At the PBEsol+DMFT level, NaFeSe₂ (sodium iron selenide) (I4̄m2) (remark: not the ground state) shows an electronic heat capacity coefficient of 23.576 mJ/(mol K²).

According to PBEsol+DMFT, Y6Co4NiPd (I4/mmm) has an electronic heat capacity coefficient of 55.19 mJ/(mol K²).

According to PBEsol+DMFT, the V-Pt-Ga compound VPtGa (Cmcm) (uniaxial strain ∥ [010]: -3%) has an electronic heat capacity coefficient of 15.615 mJ/(mol K²).

At the r²SCAN level, YbAmO₄ (ytterbium americium oxide) (R3̄m) shows a cohesive energy of 5.63 eV per atom, an electronic DOS g(E_F) of 0.28 per eV per atom, a γ_bare of 3.90 mJ/(mol K²), a D_calc of 10.78 g/cm^3 and an energy of formation including the spin-orbit interaction of -3.124 eV per atom.

At the PBEsol+DMFT level, the La-Ni-Zn compound La₂NiZn (Amm2) shows an electronic heat capacity coefficient of 9.640 mJ/(mol K²).

At the r²SCAN level, Zr4PtGa (I422) shows an energy above the convex hull of 24 meV atom⁻¹, a cohesive energy of 5.87 eV per atom, an electronic DOS g(E_F) of 0.90 per eV per atom, a γ_bare of 12.78 mJ/(mol K²), a D_calc of 8.60 g/cm^3 and an energy of formation including the spin-orbit interaction of -0.657 eV per atom.

At the r²SCAN+rVV10 level, CaZrSe3 (P63/mmc) shows an energy above the convex hull of 367 meV atom⁻¹, a cohesive energy of 4.77 eV per atom, an electronic DOS g(E_F) of 0.09 per eV per atom, a γ_bare of 1.05 mJ/(mol K²) and a D_calc of 4.60 g/cm^3.

According to r²SCAN, harmonic, at constant volume, the Ca-Ag-In compound CaAg₃In₂ (C2/m) has a molar heat capacity at constant volume at 298 K (harmonic, r²SCAN) of 146.4 J/(mol K).

At the r²SCAN level, Ca2Ni3Ga5 (Ibam) shows an energy above the convex hull of 35 meV atom⁻¹, a cohesive energy of 3.72 eV per atom, an electronic DOS g(E_F) of 0.43 per eV per atom, a γ_bare of 10.2 mJ/(mol K²) and a D_calc of 6.02 g/cm^3.

At the PBEsol+DMFT level, HfCoCuAl (Pmm2) (on the lattice of TiCoCuAl) shows an electronic heat capacity coefficient of 6.932 mJ/(mol K²).

At the r²SCAN level, NbSi (niobium silicide) (Pnma) shows an energy above the convex hull of 60 meV atom⁻¹, a cohesive energy of 6.14 eV per atom, an electronic DOS g(E_F) of 0.54 per eV per atom, a γ_bare of 2.54 mJ/(mol K²) and a D_calc of 6.54 g/cm^3.

According to r²SCAN, the Ti-W-Ga compound Ti₄WGa₃ (I4/mmm) has an energy above the convex hull of 44 meV atom⁻¹, a cohesive energy of 4.81 eV per atom, an electronic DOS g(E_F) of 0.59 per eV per atom, a γ_bare of 11.12 mJ/(mol K²), a D_calc of 7.79 g/cm^3 and an energy of formation including the spin-orbit interaction of -0.403 eV per atom.

According to PBEsol+DMFT, the Zr-Mn-Co-Cu compound ZrMn₃CoCu (R3m) has an electronic heat capacity coefficient of 41.382 mJ/(mol K²).

At the r²SCAN, harmonic level, dolomite-type MgSnB₂O₆ shows an upper-to-lower edge frequency ratio of the lowest phonon band gap (r2SCAN, 1 if no gap) of 1.33, a ZPVE (r²SCAN) of 103.2 meV atom⁻¹ and a vibrational entropy S_vib at 298 K (r2SCAN) of 127 J/(mol K).

According to r²SCAN, Au5In2Ga2 (C2/m) has an energy above the convex hull of 75 meV atom⁻¹, a cohesive energy of 3.22 eV per atom, an electronic DOS g(E_F) of 0.36 per eV per atom, a γ_bare of 7.56 mJ/(mol K²), a D_calc of 11.68 g/cm^3 and an energy of formation including the spin-orbit interaction of -0.160 eV per atom.

According to r²SCAN, Mg₅Sn₂Si₂ (magnesium tin silicide) (Cmce) has an energy above the convex hull of 102 meV atom⁻¹, a cohesive energy of 2.82 eV per atom, an electronic DOS g(E_F) of 0.16 per eV per atom, a γ_bare of 3.42 mJ/(mol K²), a D_calc of 3.61 g/cm^3 and an energy of formation including the spin-orbit interaction of -0.106 eV per atom.

At the r²SCAN level, the Sc-Ti-Cr compound ScTiCr₄ (I4̄m2) shows an energy above the convex hull of 207 meV atom⁻¹, a cohesive energy of 3.57 eV per atom, an electronic DOS g(E_F) of 0.96 per eV per atom, a γ_bare of 13.50 mJ/(mol K²) and a D_calc of 5.35 g/cm^3.

According to r²SCAN, quasi-harmonic to first order, at constant pressure, with the electrons' part, if any, Y₂SbSe (R3̄m) has a r2SCAN isobaric heat capacity at 300 K of 99.2 J/(mol K).

At the r²SCAN level, PtTlH₄ (platinum thallium hydride) (C2/c) shows an energy above the convex hull of 75 meV atom⁻¹, a cohesive energy of 2.84 eV per atom, an electronic DOS g(E_F) of 0.04 per eV per atom, a γ_bare of 0.60 mJ/(mol K²), a D_calc of 7.92 g/cm^3 and an energy of formation including the spin-orbit interaction of 0.039 eV per atom.

At the PBEsol+DMFT level, Ta2W2Ru (Fmmm) shows an electronic heat capacity coefficient of 9.165 mJ/(mol K²).

According to r²SCAN, BaCu₂P₄ (barium copper phosphide) (Fddd) has an energy above the convex hull of 0.0 meV atom⁻¹, a cohesive energy of 3.92 eV per atom, an electronic DOS g(E_F) of 0.11 per eV per atom, a γ_bare of 1.75 mJ/(mol K²) and a D_calc of 4.91 g/cm^3.

At the r²SCAN level, the Mn-Au-Zn compound MnAu₃Zn₅ (P6₃/mcm) shows an energy above the convex hull of 23 meV atom⁻¹, a cohesive energy of 2.52 eV per atom, an electronic DOS g(E_F) of 0.22 per eV per atom, a γ_bare of 4.59 mJ/(mol K²), a D_calc of 11.59 g/cm^3 and an energy of formation including the spin-orbit interaction of -0.210 eV per atom.

According to PBEsol+DMFT, the Ca-Co-Ni compound Ca₂CoNi₃ (C2/m) has an electronic heat capacity coefficient of 22.194 mJ/(mol K²).

At the r²SCAN+rVV10 level, melt-quenched amorphous Si₀.₇₈B₀.₂₂O₁.₄₇N₀.₂₈ (remark: a learned potential made the glass) shows a S_vib at T = 300 K of 1.53 k_B per atom and a zero-point vibrational energy of 111 meV atom⁻¹.

In experiments on RbCl (B1, Fm-3m), the standard entropy is 95.9 J/(mol K) (298.15 K). According to GGA-PBEsol, RbCl (P63/mmc) has a third-law entropy at 298.15 K of 95.06 J/(mol K).

According to r²SCAN, the Ti-Au-Ga compound Ti₃AuGa₂ (P4/mmm) has an energy above the convex hull of 17 meV atom⁻¹, a cohesive energy of 4.35 eV per atom, an electronic DOS g(E_F) of 0.71 per eV per atom, a γ_bare of 10.08 mJ/(mol K²), a D_calc of 8.36 g/cm^3 and an energy of formation including the spin-orbit interaction of -0.509 eV per atom.

At the PBEsol+DMFT level, the V-Fe compound VFe₃ (Pm3̄m) (uniaxial strain ∥ [111]: +1%) shows an electronic heat capacity coefficient of 47.28 mJ/(mol K²).

According to PBEsol+DMFT, the Pd-Ag-Au-In compound PdAg₃Au₃In₅ (P3m1) has an electronic heat capacity coefficient of 11.92 mJ/(mol K²).

At the r²SCAN level, NaBaP3O6N3H3 (C2/m) shows a C_V,m at 50 K of 49 J/(mol K), a C_V,m at 100 K of 109 J/(mol K), a C_V,m at 200 K of 190 J/(mol K), a C_V,m at 298 K of 245 J/(mol K), a C_V,m at 600 K of 333 J/(mol K) and a C_V,m at 1000 K of 376 J/(mol K).

According to r²SCAN, Zr₅Sb₃P (P6₃/mcm) has an energy above the convex hull of 19 meV atom⁻¹, a cohesive energy of 5.40 eV per atom, an electronic DOS g(E_F) of 0.66 per eV per atom, a γ_bare of 13.95 mJ/(mol K²), a D_calc of 7.49 g/cm^3 and an energy of formation including the spin-orbit interaction of -1.010 eV per atom.

According to r²SCAN, BaLa₂ZnS₅ (barium lanthanum zinc sulfide) (I4/mcm) has a S_vib(50 K) of 38.7 J/(mol K), a S_vib(100 K) of 116.1 J/(mol K), a S_vib(200 K) of 236.7 J/(mol K), a S_vib(298 K) of 317.7 J/(mol K), a S_vib(600 K) of 469.8 J/(mol K) and a S_vib(1000 K) of 583.2 J/(mol K).

At the r²SCAN level, the Ba-Ru-Zn-In compound BaRuZn₂In (P4/mmm) shows an energy above the convex hull of 88 meV atom⁻¹, a cohesive energy of 2.98 eV per atom, an electronic DOS g(E_F) of 0.37 per eV per atom, a γ_bare of 4.35 mJ/(mol K²) and a D_calc of 6.47 g/cm^3.